DFT results

| Formula | Symmetry | Functional | Remark | Result |
|---|---|---|---|---|
| NbMo₂S₄Se₂ | P3m1 | rev-vdW-DF2 | - | density of states within about 0.2 eV of the Fermi energy 0.361 states/eV per atom |
| AgAsO3 | R-3 | r2SCAN meta-GGA | - | computed bandgap 1.02 eV |
| amorphous Zn₀.₇₈Sn₀.₂₂O₁.₂₂ | - | r²SCAN+rVV10 | a learned potential made the glass | Cahill–Pohl κ_min at 300 K 0.97 W/(m·K); Cahill-Pohl lower limit to the thermal conductivity at high T 1.1 W/(m·K); compressional wave velocity 5.25 km/s; transverse elastic wave velocity 2.57 km/s |
| Y₄BiTe₃ | P2/c | DFT (PBEsol) | - | density of states within about 0.4 eV of the Fermi energy 0.502 states/eV per atom; energy difference ΔE with respect to the I4/mmm ordered configuration 1.253 meV atom⁻¹ |